DFT results

PET-MAD-S 1.6 (machine-learned potential) run on RuNiAl₂ intermetallic in No. 225 finished: cell volume V = 199.4 Å³, number of formula units Z = 4, volume per atom = 12.47 Å³
r²SCAN+rVV10 run on CaFeO₂(OH) in No. 164 finished: cell volume V = 136.8 Å³, number of formula units Z = 2
DFT-r2SCAN run on CaNb₂O₄ (calcium niobium oxide) in No. 57 finished: cell volume V (28 atoms) = 352.2 Å³, volume per atom = 12.58 Å³
DFT-r2SCAN run on WRhPt intermetallic in No. 107 finished: cell volume V (Z = 2) = 89.64 Å³
DFT-PBE run on SrRuO3 in I4/mcm finished: cell volume V = 248.7 Å³, number of formula units Z = 4
DFT-r2SCAN run on TmCoSi₂ (thulium cobalt silicide) in No. 63 finished: cell volume V = 249.8 Å³, number of atoms in the cell = 16
DFT-PBEsol run on Mg₂HgZn₂Se₅ (magnesium mercury zinc selenide) in No. 160 finished: cell volume V (hexagonal axes, 30 atoms) = 754.2 Å³
DFT-r2SCAN run on Ti3Mn2Ag in P4/mmm finished: cell volume V = 86.76 Å³, number of formula units Z = 1